[HSE06 hybrid DFT] Li2NbO6Ta (R3), fluorine dopant on an oxygen site (F_O), on the 9b lattice site at 0.05, 0.34, 0.78 (remark: further charges may be stable): zero phonon line (hole capture at charge 0) = 4.44 eV, relaxation energy (hole capture at charge 0) = 0.66 eV, mean phonon energy (hole capture at charge 0) = 96 meV, lower bound on the Huang Rhys factor (hole capture at charge 0) = 6.8, classical barrier to nonradiative capture (hole capture at charge 0) = 5.46 eV, emission peak if radiative (hole capture at charge 0) = 3.78 eV
[DFT (PBEsol)] AlGa5InSb7 (Cm), neutral missing gallium atom (v_Ga) (site 3 of 5), supercell size: 42 atoms: mean outward shift of the defect site's first shell of neighbours = -0.345 Å, largest shift of a host atom = 0.400 Å
[r2SCAN meta-GGA] BaCrCsH6 (P3m1): nearest neighbours (Cr–H) = 1.74 Å, nearest neighbours (Ba–H) = 2.66 Å, nearest neighbours (Cs–H) = 2.96 Å
[r2SCAN meta-GGA] In2SnSr5 (I4/mcm): magnetic moment = 0.16 μB/atom
[r2SCAN+D3(BJ)] F3I (Cmc2_1), pressurized to 2 GPa: lowest optical phonon at the zone centre (negative if imaginary) = 49.77 cm⁻¹
[PET-OMAD-S (machine-learned potential)] I8NaRb3 (Cm): lowest optical phonon at the zone centre (negative if imaginary) = 18.05 cm⁻¹
[r2SCAN meta-GGA] CrGa2Nb6 (P-62m): absorption of a small sphere in water (400 to 700 nm) = 11 μm²/μm³, absorption of a small sphere in water (700 to 1350 nm) = 4.1 μm²/μm³
[HSE06 hybrid DFT] Na3OCl (Pm-3m): calculated band gap = 3.58 eV
[r2SCAN meta-GGA] AlBa2Zn2 (C2/m): volume = 31.1 Å³/atom
[r2SCAN+SOC] LaLuO3 (R-3), negative charge carriers (e⁻): highest power factor over relaxation time (300 K) = 7.2 ×10¹⁰ W/(m K² s), highest power factor over relaxation time (600 K) = 14 ×10¹⁰ W/(m K² s), highest power factor over relaxation time (900 K) = 19 ×10¹⁰ W/(m K² s)
[r2SCAN+rVV10] Sr2GeTe2S2 (P21/m): bulk over shear modulus = 1.79, longitudinal sound speed = 3.66 km/s, transverse sound speed = 2.07 km/s, mean sound speed = 2.31 km/s, Debye temperature = 224 K, minimum lattice thermal conductivity = 0.46 W/(m K)
[r2SCAN meta-GGA] T′-phase CuO4Sm2: volume = 13.1 Å³/atom
[SevenNet-l3i5 (machine-learned potential)] NbSi4Ti4V3 (I-42m): elastic constant C44 = 82.60 GPa, Poisson's ratio (Hill average) = 0.380, longitudinal speed of sound in a polycrystal = 6.662 km/s, transverse speed of sound in a polycrystal = 2.935 km/s, elastic Debye temperature = 399.1 K
[r2SCAN meta-GGA] Ga12La2Ni7 (P-6): states at the Fermi level = 0.27 per eV per atom
[r2SCAN meta-GGA] CaGa5Rh (P4/mmm): nearest neighbours (Rh–Ga) = 2.54 Å, nearest neighbours (Ga–Ga) = 2.68 Å, nearest neighbours (Ca–Ga) = 2.99 Å
[vdW-DF3-opt2] beta-BMn: formation energy = -0.51 eV/atom [experiment: formation enthalpy = -75.3 kJ/mol (orthorhombic, 298.15 K)]
[MACE-MPA-0 (machine-learned potential)] NiRuSi2Sr (I-4m2) (remark: without LO-TO splitting): highest zone-center phonon = 343 cm-1
[r2SCAN+rVV10] Sn(100) on InTaO4(010) (wolframite structure) (remark: this method failed a lab check: a work of adhesion's change between two substrates): work of separation = 0.72 J/m², work of adhesion (at most twice the metal's surface energy) = 0.72 J/m²
[r2SCAN shifted to the HSE06 gap] ZnMnCr4S8 (F-43m): direct absorption at 589 nm = 0.58 per μm, efficiency of an ideal solar cell 0.5 μm thick by direct absorption = 16.6 %
[r2SCAN meta-GGA] Sc8In (I4/mmm): formation energy = -0.10 eV/atom
[r2SCAN meta-GGA] Ba3CrN3 (P63/m), neutral Cr vacancy, Cr-rich: formation energy = 4.20 eV
[AM05] AlNi2Ta (P4/mmm): density of states within about 0.2 eV of the Fermi level = 0.650 states/eV per atom, mean Fermi velocity = 5.025 10⁵ m/s
[r2SCAN meta-GGA] As4Co3Cr (Pm), (011) face: surface energy = 1.05 J/m2
[revPBE] Cu3Mg(OH)6Cl2 (P-3m1): formation energy = -0.93 eV/atom